DFT results

r2SCAN+U shifted to the HSE06 gap gives K2Co2(SO4)3 (No. 19) a refractive index at long wavelengths of 1.63, an electronic permittivity of 2.65, a refractive index at 589 nm of 1.64, a birefringence at long wavelengths of 0.001, a birefringence at 589 nm of 0.001 and a Abbe number of 66.

r²SCAN predicts that LaIr5 (P6/mmm) has a colour CIELAB (L*) of 85, a colour CIELAB (a*) of -1, a colour CIELAB (b*) of 5 and a colour CIELAB (C*) of 5.

r²SCAN predicts that AgZnInF6 (No. 163) has a highest phonon frequency of 492 cm-1, a highest longitudinal phonon frequency at gamma of 492 cm-1, a mean phonon frequency of 235 cm-1, a Debye temperature of the mean phonon frequency of 450 K, a widest phonon gap of 23 cm-1 and a zero point energy of 43.6 meV/atom.

RPA+ on HSE06's orbitals predicts that Na interstitial migration in bixbyite Sc2O3 (1+ charge state) (remark: this method missed its lab check) has a migration barrier (in all three dimensions) of 1.63 eV.

GGA-PBEsol predicts that a Ga atom occupying a Si lattice site (next to 6 Pt and 3 Ti) in Ti3Pt4Si4 (No. 12) (1 in 12) has a substitution energy of 0.58 eV.

GGA-PBEsol predicts that Ag4Al (No. 71) has a bulk modulus of 118 GPa.

MACE-MPA-0 (machine-learned potential) predicts that Ta2NbW3 (No. 65) has a bulk modulus of 288 GPa.

r2SCAN+rVV10 gives thorium dioxide (110) with a rhodium(001) overlayer a spacing of 2.20 Å.